Cu2ZnSiSe2Te2 (Fmm2) by HSE06 → volume of the conventional unit cell 773.2 Å³, number of atoms in the cell 32
rock-salt GeSe by LDA → unit cell volume (8 atoms) 174.8 Å³
Nd5AsSe4 (Immm) by r²SCAN → cell volume (Z = 2) 536.0 Å³
strontium hafnium nitride (Sr4HfN4) (P-1) by PBE → volume of the conventional unit cell (18 atoms) 357.1 Å³
palladium arsenide (PdAs2) (C2/c) by PBEsol → unit-cell volume 233.5 Å³, number of formula units Z 4, volume per atom 19.46 Å³
Sc-Au-Sn compound ScAu2Sn (P4/mmm) by HSE06 → conventional cell volume 78.53 Å³, number of formula units Z 1
Ni-Pt-Cu compound NiPt2Cu5 (Pmmm) by PET-OMat-S (machine-learned potential) → cell volume V (Z = 1) 102.4 Å³
vanadium titanium germanide (VTiGe2) (Cmmm) by PET-OMAD-S (machine-learned potential) → cell volume (Z = 2) 117.8 Å³
wurtzite InSb (P63mc) by WC → cell volume (4 atoms) 140.0 Å³
Ga4AlAs4Sb (R3m) by HSE06 → unit cell volume (hexagonal axes) 722.9 Å³, number of atoms in the cell 30
francium lithium sulfide (FrLi3S2) (P-3m1) by PET-MAD-S 1.6 (machine-learned potential) → unit cell volume (Z = 1) 200.1 Å³
Sr-Mg-Pt compound SrMg2Pt (Cmcm) by PBEsol → unit cell volume (Z = 4) 386.7 Å³, volume per atom 24.17 Å³
PbMo6C3Ge4 (R3m) by PET-MAD-S 1.6 (machine-learned potential) → cell volume (hexagonal axes, Z = 3) 648.9 Å³, volume per atom 15.45 Å³
sodium lithium platinum arsenide (NaLi9Pt7As4) (P-6) by r2SCAN+rVV10 → cell volume V 313.9 Å³, number of formula units Z 1
rock-salt InN (Fm-3m) by r²SCAN → unit cell volume (8 atoms) 100.9 Å³, volume per atom 12.61 Å³
Ni-Ti-In compound Ni2TiIn (Fm-3m) by r²SCAN → unit cell volume 223.2 Å³, number of atoms in the cell 16
Ca-Pd-Ag compound Ca2Pd3Ag14 (R-3m) by r²SCAN → volume of the conventional unit cell (hexagonal axes) 1083 Å³, number of formula units Z 3
W-Mo compound W2Mo (Cmme) by LDA → cell volume (Z = 4) 184.6 Å³
Mg3BeN2O (P4/mmm) by r²SCAN → conventional cell volume (Z = 1) 71.12 Å³
V3CoRh2 (Cmmm) by r²SCAN → unit cell volume (Z = 4) 311.0 Å³, volume per atom 12.96 Å³
Ba2TeS (P4/mmm) by optB88-vdW → cell volume V 154.4 Å³, number of formula units Z 1
K2TlPO4 (I-42m) by HSE06 → unit cell volume (Z = 2) 290.6 Å³
SrOs4B4 (P42/n) by r²SCAN → cell volume (18 atoms) 232.0 Å³
tetragonal ZrO2 by r²SCAN → unit cell volume 67.85 Å³, number of formula units Z 2, volume per atom 11.31 Å³
Sr-Mg-Al compound SrMgAl (P4/nmm) by LDA → cell volume (Z = 2) 166.5 Å³, volume per atom 27.75 Å³
calcium gallium oxide (CaGaO) (P4/nmm) by SevenNet-l3i5 (machine-learned potential) → unit cell volume 97.04 Å³, number of atoms in the cell 6
Y-Ni-Al compound Y3Ni6Al2 (Im-3m) by PBE → cell volume V (44 atoms) 707.1 Å³
cesium gold selenide (CsAu3Se2) (P-3m1) by PBE → volume of the unit cell (6 atoms) 207.7 Å³
KNi2S3 (R-3m) by r²SCAN → cell volume V (hexagonal axes, 36 atoms) 837.7 Å³
iron titanium fluoride (FeTi7F24) (P-1) by r2SCAN+U → conventional cell volume 448.0 Å³, number of formula units Z 1
Mg2Co3Ga (R-3m) by HSE06 (remark: doubtful) → volume of the unit cell (hexagonal axes) 271.9 Å³, number of formula units Z 3
CaNi2GeSi (P4/nmm) by HSE06 → unit cell volume 155.4 Å³, number of formula units Z 2, volume per atom 15.54 Å³